DFT results

GGA-PBEsol gives tetragonal InRhTi₄ (#123) a conventional cell volume (6 atoms) of 98.86 Å³ and a volume per atom of 16.48 Å³.
SG4 gives tetragonal Zn₂InPdBa (#107) a conventional cell volume (Z = 2) of 228.7 Å³.